- Tl2ScPuSe4 (P2/m): r2SCAN+rVV10 volume of the unit cell (Z = 1) 222.0 Å³, volume per atom 27.75 Å³
- Tl2CdGeS4 (I-42m): PET-MAD-S 1.6 (machine-learned potential) cell volume V 402.7 Å³, number of formula units Z 2